Simulation summary

hexagonal Y2O3 (P-3m1)
functional: LAK
unit-cell volume: 69.62 Å³
number of atoms in the cell: 5
volume per atom: 13.92 Å³

Y3InO6 (R-3)
functional: HSE06 hybrid DFT
unit-cell volume (hexagonal axes, 60 atoms): 863.4 Å³

SrNi2Ga2O7 (C2/c)
functional: PBE+U
unit-cell volume: 697.9 Å³
number of atoms in the cell: 48
volume per atom: 14.54 Å³

cubic SrTiO3 (Pm-3m)
functional: BLYP
unit-cell volume: 62.91 Å³
number of formula units Z: 1

TaNb4CN4 (I4mm)
functional: SevenNet-l3i5 (machine-learned potential)
unit-cell volume (20 atoms): 221.7 Å³

C2ZnN2 (I-42d)
functional: r2SCAN+D3(BJ)
unit-cell volume: 816.0 Å³
number of atoms in the cell: 40

HfSTe (P6_3mc)
functional: PBE+D3(BJ)
unit-cell volume (6 atoms): 150.7 Å³

Pb3Hf2S7 (I4/mmm)
functional: GGA-PBEsol
unit-cell volume (24 atoms): 577.4 Å³

LaPrCl6 (P-6)
functional: PET-OMat-S (machine-learned potential)
unit-cell volume: 215.6 Å³
number of atoms in the cell: 8
volume per atom: 26.96 Å³

Ta3VS10 (Pmm2)
functional: MACE-MPA-0 (machine-learned potential)
unit-cell volume: 309.0 Å³
number of formula units Z: 1

Cs3RbMo2O8 (P-3m1)
functional: r2SCAN meta-GGA
unit-cell volume: 316.5 Å³
number of formula units Z: 1
volume per atom: 22.61 Å³

ordered GeS0.5Se0.5 (Pmc2_1)
functional: DFT-LDA
unit-cell volume (8 atoms): 162.6 Å³
volume per atom: 20.33 Å³